r²SCAN run on AlB2N3 (Cmc21), at 12 GPa finished: lattice parameter along the a axis = 2.687 angstrom, lattice parameter b = 14.49 angstrom, c-axis length = 4.289 angstrom, crystal density = 3.603 g/cm^3, average distance from each atom to its closest neighbor = 1.594 angstrom, distance from boron to the closest atom in its first coordination shell = 1.544 angstrom
HSE06 run on InGaS3 (#169), sulfur-site phosphorus (site 2 of 3), 1 in 18 finished: lattice parameter along the a axis = 6.800 angstrom, c-axis length = 18.27 angstrom, ⟨d⟩ from the doped site to its 3 NNs = 2.508 angstrom, ΔV/V (per-atom volumes) = 0.543 %
r²SCAN run on Al4B3P3As4 (#160) finished: lattice parameter along the a axis = 3.673 angstrom, c-axis length = 64.63 angstrom, crystal density = 3.516 g/cm^3, average distance from each atom to its closest neighbor = 2.195 angstrom, distance from phosphorus to the closest atom in its first coordination shell = 2.204 angstrom, maximum first-shell bond length around phosphorus = 2.367 angstrom
HSE06 run on Cd3Hg2Zn3S8 (P3m1), -1% biaxial strain in the (0001) plane finished: lattice parameter along the a axis = 3.996 angstrom, c-axis length = 26.83 angstrom, crystal density = 5.330 g/cm^3, average distance from each atom to its closest neighbor = 2.439 angstrom, distance from cadmium to the closest atom in its first coordination shell = 2.506 angstrom, maximum first-shell bond length around cadmium = 2.536 angstrom